DFT results

| Compound | Symmetry | Theory | Remark | Result |
|---|---|---|---|---|
| AgCdHgGaTe₄ | I-4 | Hartree-Fock | - | volume of the conventional unit cell (16 atoms) 582.7 Å³ |
| NbV₆Ru₆B₈ | P6/m | GGA-PBE | - | volume of the conventional unit cell (21 atoms) 222.2 Å³; volume per atom 10.58 Å³ |
| ordered Cs₀.₅K₀.₅Au | P4/mmm | GGA-PBE | - | volume of the conventional unit cell 146.5 Å³; number of atoms in the cell 4 |
| B2 TiCu | Pm-3m | PET-OMat-S (machine-learned potential) | - | volume of the conventional unit cell 29.10 Å³; number of atoms in the cell 2 |
| CdGeP₂S₆ | R3 | r2SCAN+D4 | - | volume of the conventional unit cell (hexagonal axes) 681.6 Å³; number of atoms in the cell 30; volume per atom 22.72 Å³ |
| FePdP | P4/nmm | HSE | doubtful | volume of the conventional unit cell 79.01 Å³; number of formula units Z 2 |
| YSbOS₂ | P4/nmm | LDA | - | volume of the conventional unit cell (Z = 2) 193.7 Å³ |
| Ca₃CSe | P3m1 | r²SCAN | - | volume of the conventional unit cell 433.2 Å³; number of formula units Z 3 |
| InAlB₂P₄ | I-42m | r²SCAN | - | volume of the conventional unit cell 268.4 Å³; number of formula units Z 2 |
| Zr2S4Br3Cl | P1 | SevenNet-l3i5+D3(BJ) (machine-learned potential) | - | volume of the conventional unit cell (10 atoms) 249.3 Å³; volume per atom 24.93 Å³ |
| Rh₂PdZn₃ | P4/mmm | r²SCAN | - | volume of the conventional unit cell 81.26 Å³; number of formula units Z 1 |
| MnCoGeSi | P2₁ | r²SCAN | - | volume of the conventional unit cell 96.48 Å³; number of atoms in the cell 8 |
| cubic lead hafnate | Pm-3m | r²SCAN | - | volume of the conventional unit cell 70.55 Å³; number of atoms in the cell 5 |
| GaTiSbO₆ | Fdd2 | r2SCAN+rVV10 | - | volume of the conventional unit cell (72 atoms) 848.2 Å³ |
| LaFeSi | P4/nmm | r²SCAN | - | volume of the conventional unit cell 124.0 Å³; number of atoms in the cell 6 |
| ordered YInSe₀.₅S₂.₅ | Cm | HSE06+D3 | - | volume of the conventional unit cell (20 atoms) 522.0 Å³ |